First-principles data

At the r²SCAN+rVV10 level, triclinic C<sub>20</sub>H<sub>20</sub>Cl<sub>4</sub>I<sub>2</sub>N<sub>4</sub> (P-1, no. 2) shows an elastic constant (C44) of 6.1 GPa, an elastic constant (C55) of 7.4 GPa, an elastic constant (C66) of 5.9 GPa, an elastic constant (C14) of -1.0 GPa, an elastic constant (C15) of 2.6 GPa and an elastic constant (C16) of -3.2 GPa.
At the PET-OMat-S+D3(BJ) (machine-learned potential) level, a neutral vacancy on the sulfur sublattice in tetragonal Al<sub>2</sub>SSe<sub>2</sub> (I4<sub>1</sub>md, no. 109) (pure-element reservoirs, 30-atom supercell) shows a defect formation energy of 3.5 eV.
According to r²SCAN+U, triclinic calcium manganese pyrophosphate (P-1, no. 2) (remark: without LO-TO splitting) has a top optical phonon of 1170 cm-1.
At the r²SCAN level, L12 Zr<sub>3</sub>In (remark: without LO-TO splitting) shows a top optical phonon of 181 cm-1.
At the r²SCAN+rVV10 level, orthorhombic SrEuMnSe<sub>3</sub> (Cmcm, no. 63) shows a mean Bader basin volume (Sr) of 20.2 Å³, a mean Bader basin volume (Eu) of 19.9 Å³, a mean Bader basin volume (Mn) of 14.5 Å³ and a mean Bader basin volume (Se) of 36.1 Å³.
According to r²SCAN, La3Co3Ag (P63/m) has an electrons per atom (filled shells, La 5d) of 2.4, a band centre from the Fermi level (filled shells, La 5d) of -1.60 eV, an electrons per atom (filled shells, La 4f) of 0.2, a band centre from the Fermi level (filled shells, La 4f) of -1.38 eV, an electrons per atom (filled shells, Co 3d) of 7.8 and a band centre from the Fermi level (filled shells, Co 3d) of -2.10 eV.
At the PBEsol level, HfPt6Si4 (P-6m2) shows a bulk modulus of 218 GPa.
According to r²SCAN+rVV10 with HSE06 band edges, P-4m2 InGaSb2(100) [zincblende (110)] on P42/mnm TiO2(110) has a valence offset (film less substrate) of 3.16 eV and a conduction offset (film less substrate) of -0.10 eV.
According to r²SCAN, tetragonal MgMnGe (P4/nmm, no. 129) has a mean linear thermal expansion (100 K) of 10.2 ppm/K, a mean linear thermal expansion (200 K) of 15.1 ppm/K, a mean linear thermal expansion (300 K) of 16.4 ppm/K, a mean linear thermal expansion (400 K) of 16.9 ppm/K, a mean linear thermal expansion (500 K) of 17.1 ppm/K and a mean linear thermal expansion (700 K) of 17.2 ppm/K.
At the r²SCAN level, the Hg 4f core level of Ca3Hg (Pnma) (reference: mercury, in space group 166) shows a binding energy from the Fermi level of 99.99 eV, a binding energy shift of 0.09 eV, an initial state part of the shift of 0.52 eV and a screening part of the shift of -0.43 eV.
At the r²SCAN level, hexagonal potassium nonahydridorhenate (P-62m, no. 189) shows a bulk modulus of 20 GPa.
At the HSE06 level, orthorhombic PdSiS (Pca2<sub>1</sub>, no. 29) shows a calculated least direct gap of 1.32 eV.
According to r²SCAN+rVV10, triclinic NF<sub>3</sub>·HF (P-1, no. 2) has a bulk modulus of 8 GPa.
According to r²SCAN, monoclinic TlFeS<sub>2</sub> (C2/m, no. 12) has a mean electron mass of 3.60 m_e.
According to r²SCAN, Al at infinite dilution in hexagonal Cu<sub>3</sub>Sn (P6<sub>3</sub>/mmc, no. 194) (remark: it replaces Sn; with a chemical potential of 0.0 eV for the replaced atom) has a heat of solution from its element of -0.69 eV.
At the r²SCAN + spin-orbit coupling level, cubic TaMnCoRu (F-43m, no. 216) shows an orbital moments (spins along a, Ta) of 0.005 μB, an orbital moments (spins along a, Mn) of 0.016 μB, an orbital moments (spins along a, Co) of 0.056 μB and an orbital moments (spins along a, Ru) of -0.004 μB.